- ScNbC₂ in I4₁/amd: r²SCAN unit cell volume (Z = 4) 187.2 Å³
- ordered BaMg₂Se₂.₅S₀.₅ in C2: r²SCAN cell volume V 621.5 Å³, number of atoms in the cell 24
- AgRuAu₂ in I4̄m2: LDA unit cell volume (8 atoms) 126.1 Å³
- Ti₂TaCu₆ in P6/mmm: PBEsol volume of the conventional unit cell (9 atoms) 116.7 Å³
- K₄Zn₃CdO₆ in P1: PBEsol unit cell volume 218.6 Å³, number of formula units Z 1, volume per atom 15.62 Å³
- RbTaO₃ in R3m: r2SCAN+D3(BJ)-ATM unit cell volume (hexagonal axes, 15 atoms) 197.5 Å³, volume per atom 13.17 Å³
- VW₂C₂ in Immm: HSE06 unit cell volume 109.8 Å³, number of formula units Z 2
- ilmenite KSbO₃: r²SCAN unit cell volume (hexagonal axes) 461.7 Å³, number of formula units Z 6, volume per atom 15.39 Å³
- Ir₃Cu₂ in R3̄m: r²SCAN volume of the conventional unit cell (hexagonal axes, 15 atoms) 200.2 Å³
- La₄O in Pm3̄m: HSE06 unit cell volume (5 atoms) 142.4 Å³
- 2H-GaP: PET-OMat-S (machine-learned potential) unit cell volume 83.62 Å³, number of formula units Z 2
- Ba10La2Cu3O6N6 in Immm: r²SCAN conventional cell volume 1116 Å³, number of formula units Z 2
- NaLiAgBi in Pbam: r2SCAN+rVV10 unit-cell volume (Z = 4) 480.8 Å³
- InAl₄P₂As₃ in R3m: PET-MAD-S 1.6 (machine-learned potential) unit cell volume (hexagonal axes) 688.8 Å³, number of formula units Z 3
- BaSn in Cmcm: PBE unit cell volume (Z = 4) 321.9 Å³, volume per atom 40.24 Å³
- HfC in P6₃/mmc: MS2 unit cell volume (Z = 2) 52.17 Å³
- NiAl in Imma: HISS cell volume V 93.82 Å³, number of formula units Z 4
- Ba2CuNb3O10 in P4/mmm: r²SCAN volume of the unit cell 254.6 Å³, number of formula units Z 1
- TiNbWC₃ in P3m1: MACE-MPA-0 (machine-learned potential) volume of the unit cell 63.68 Å³, number of formula units Z 1
- KLaF₄ in P6̄m2: PBE+D3(BJ) unit cell volume (Z = 1) 83.11 Å³
- HfZrCr₃Mo in R3m: PBEsol volume of the conventional unit cell (hexagonal axes, Z = 3) 275.2 Å³, volume per atom 15.29 Å³
- Bi2CuO6 in P21/c: r²SCAN volume of the conventional unit cell 229.3 Å³, number of atoms in the cell 18
- CaBi₂Te₄ in R3̄m: optB86b-vdW unit cell volume (hexagonal axes) 719.7 Å³, number of atoms in the cell 21
- Ru₂CoAl₃ in Cmmm: SevenNet-0 (machine-learned potential) volume of the unit cell (12 atoms) 157.0 Å³, volume per atom 13.08 Å³